Simulation summary

At the r²SCAN + SOC level, InSb₂Se (C2/m) (remark: The undoped crystal's own electrons and holes change the coefficient by 10 μV/K or more up to 10¹⁹ per cm³ at 300 K, up to 10²⁰ at 600 K and up to 10²⁰ at 900 K, and the second set's often at heavier doping and lower temperature too. Those values hang on the overlap, and on giving electrons and holes the same relaxation time. r2SCAN can close a real gap. HSE06 gives these bands a gap of 0.17 eV) shows a undoped conductivity over relaxation time (third, 300 K) of 0.61 ×10¹⁸ per Ω m s, a undoped conductivity over relaxation time (third, 600 K) of 1.5 ×10¹⁸ per Ω m s and a undoped conductivity over relaxation time (third, 900 K) of 2.6 ×10¹⁸ per Ω m s.
At the r²SCAN + SOC level, SmBi₂O₄Cl (P4/mmm) shows a undoped conductivity over relaxation time (a, 900 K) of 0.00043 ×10¹⁸ per Ω m s and a undoped conductivity over relaxation time (c, 900 K) of 0.00022 ×10¹⁸ per Ω m s.
According to r²SCAN + SOC, SrCu₄As₂ (R3̄m) (remark: The undoped crystal's own electrons and holes change the coefficient by 10 μV/K or more up to 10²¹ per cm³ at 300 K, up to 10²¹ at 600 K and up to 10²¹ at 900 K, and the second set's often at heavier doping and lower temperature too. Those values, of which some even have their sign reversed, hang on the overlap, and on giving electrons and holes the same relaxation time. r2SCAN can close a real gap. HSE06 gives these bands no gap) has a undoped conductivity over relaxation time (a, 300 K) of 180 ×10¹⁸ per Ω m s, a undoped conductivity over relaxation time (a, 600 K) of 180 ×10¹⁸ per Ω m s, a undoped conductivity over relaxation time (a, 900 K) of 190 ×10¹⁸ per Ω m s, a undoped conductivity over relaxation time (c, 300 K) of 140 ×10¹⁸ per Ω m s, a undoped conductivity over relaxation time (c, 600 K) of 140 ×10¹⁸ per Ω m s and a undoped conductivity over relaxation time (c, 900 K) of 150 ×10¹⁸ per Ω m s.
According to r²SCAN + SOC, La₃BiTe₃ (R3̄) (remark: The undoped crystal's own electrons and holes change the coefficient by 10 μV/K or more up to 10¹⁹ per cm³ at 600 K and up to 10²⁰ at 900 K, and the second set's often at heavier doping and lower temperature too. Those values, of which some even have their sign reversed, hang on the gap, and on giving electrons and holes the same relaxation time. r2SCAN usually makes a gap too narrow. HSE06 gives these bands a gap of 0.49 eV) has a undoped conductivity over relaxation time (a, 300 K) of 0.0017 ×10¹⁸ per Ω m s, a undoped conductivity over relaxation time (a, 600 K) of 0.16 ×10¹⁸ per Ω m s, a undoped conductivity over relaxation time (a, 900 K) of 0.87 ×10¹⁸ per Ω m s, a undoped conductivity over relaxation time (c, 300 K) of 0.0011 ×10¹⁸ per Ω m s, a undoped conductivity over relaxation time (c, 600 K) of 0.12 ×10¹⁸ per Ω m s and a undoped conductivity over relaxation time (c, 900 K) of 0.70 ×10¹⁸ per Ω m s.
According to r²SCAN + SOC, ThCr2B6 (Immm) (remark: The undoped crystal's own electrons and holes change the coefficient by 10 μV/K or more up to 10²¹ per cm³ at 300 K, up to 10²¹ at 600 K and up to 10²¹ at 900 K, and the second set's often at heavier doping and lower temperature too. Those values hang on the overlap, and on giving electrons and holes the same relaxation time. r2SCAN can close a real gap) has a undoped conductivity over relaxation time (300 K) of 230 ×10¹⁸ per Ω m s, a undoped conductivity over relaxation time (600 K) of 240 ×10¹⁸ per Ω m s and a undoped conductivity over relaxation time (900 K) of 240 ×10¹⁸ per Ω m s.
According to HSE06 + SOC, ordered InTe₀.₅Se₀.₅ (P6̄m2) has a undoped conductivity over relaxation time (a, 300 K) of 6.6e-06 ×10¹⁸ per Ω m s, a undoped conductivity over relaxation time (a, 600 K) of 0.0058 ×10¹⁸ per Ω m s, a undoped conductivity over relaxation time (a, 900 K) of 0.072 ×10¹⁸ per Ω m s, a undoped conductivity over relaxation time (c, 300 K) of 1.7e-05 ×10¹⁸ per Ω m s, a undoped conductivity over relaxation time (c, 600 K) of 0.013 ×10¹⁸ per Ω m s and a undoped conductivity over relaxation time (c, 900 K) of 0.14 ×10¹⁸ per Ω m s.
According to r²SCAN + SOC, SrMgSn (Pnma) (remark: The undoped crystal's own electrons and holes change the coefficient by 10 μV/K or more up to 10¹⁹ per cm³ at 300 K, up to 10²⁰ at 600 K and up to 10²⁰ at 900 K, and the second set's often at heavier doping and lower temperature too. Those values, of which some even have their sign reversed, hang on the overlap, and on giving electrons and holes the same relaxation time. r2SCAN can close a real gap. HSE06 gives these bands no gap) has a undoped conductivity over relaxation time (300 K) of 2.8 ×10¹⁸ per Ω m s, a undoped conductivity over relaxation time (600 K) of 6.0 ×10¹⁸ per Ω m s and a undoped conductivity over relaxation time (900 K) of 10 ×10¹⁸ per Ω m s.
At the HSE06 + SOC level, 1T-SnSe₂ (P3̄m1) shows a undoped conductivity over relaxation time (600 K) of 0.00019 ×10¹⁸ per Ω m s and a undoped conductivity over relaxation time (900 K) of 0.016 ×10¹⁸ per Ω m s.
At the r²SCAN + SOC level, ZnIn₃AsSe₄ (P1) shows a undoped conductivity over relaxation time (best conducting, 600 K) of 4e-05 ×10¹⁸ per Ω m s, a undoped conductivity over relaxation time (best conducting, 900 K) of 0.0036 ×10¹⁸ per Ω m s, a undoped conductivity over relaxation time (second, 600 K) of 3.5e-05 ×10¹⁸ per Ω m s, a undoped conductivity over relaxation time (second, 900 K) of 0.0032 ×10¹⁸ per Ω m s, a undoped conductivity over relaxation time (third, 600 K) of 3.4e-05 ×10¹⁸ per Ω m s and a undoped conductivity over relaxation time (third, 900 K) of 0.0031 ×10¹⁸ per Ω m s.
At the r²SCAN + SOC level, Hf₂RuPdSb₂ (I4̄2d) (remark: The undoped crystal's own electrons and holes change the coefficient by 10 μV/K or more up to 10¹⁸ per cm³ at 900 K, and the second set's often at heavier doping and lower temperature too. Those values hang on the gap, and on giving electrons and holes the same relaxation time. HSE06 gives these bands a gap of 1.12 eV) shows a undoped conductivity over relaxation time (600 K) of 0.0014 ×10¹⁸ per Ω m s and a undoped conductivity over relaxation time (900 K) of 0.049 ×10¹⁸ per Ω m s.
At the HSE06 + SOC level, ordered Mg₀.₅Hg₀.₅Te (I4̄2d) shows a undoped conductivity over relaxation time (900 K) of 0.00097 ×10¹⁸ per Ω m s.
At the r²SCAN + SOC level, Ba2MgAsP (Cmc21) shows a undoped conductivity over relaxation time (600 K) of 1.7e-05 ×10¹⁸ per Ω m s and a undoped conductivity over relaxation time (900 K) of 0.0022 ×10¹⁸ per Ω m s.